Calculated properties

K2 Mn1 O8 Ra1 V2 in #164 by r²SCAN+SOC → spin magnetisation 0.27 T
Cr1 S3 Ti1 in #148 by r²SCAN+SOC → spin magnetisation 0.53 T
FeTi3S6 in R-3 by r²SCAN+SOC → spin magnetisation 0.15 T [experiment: FeTi3S6 (phase not stated): saturation moment per atom 0.21 μB (saturation moment, per intercalated metal atom)]
Cr1 Ga1 Ni6 in #123 by r²SCAN+SOC → spin magnetisation 0.18 T